MgCoN (space group P4$_{2}$/mmc) by r²SCAN -> unit-cell volume (Z = 2) 73.02 Å³
LiMg$_{4}$Cu$_{4}$Ge$_{4}$ (space group P-43m) by r2SCAN+rVV10 -> cell volume 206.7 Å³, number of formula units Z 1, volume per atom 15.90 Å³
Ba6GaBiO2 (space group P4/mmm) by r2SCAN+rVV10 -> volume of the conventional unit cell (10 atoms) 317.3 Å³, volume per atom 31.73 Å³
NbW (space group Amm2) by r²SCAN -> cell volume 201.5 Å³, number of atoms in the cell 12
Ni$_{4}$Sn$_{3}$Sb (space group Cm) by PBEsol -> volume of the unit cell (16 atoms) 267.7 Å³
ZnGa$_{2}$SnN$_{4}$ (space group I-42m) by r²SCAN -> cell volume V 197.9 Å³, number of atoms in the cell 16
Pb2Bi2S3Po2 (space group P-3m1) by LDA -> unit cell volume 255.5 Å³, number of formula units Z 1, volume per atom 28.39 Å³
ordered Mg$_{0.5}$Zn$_{0.5}$O (space group Pmmn) by MACE-MPA-0 (machine-learned potential) -> unit cell volume (8 atoms) 79.30 Å³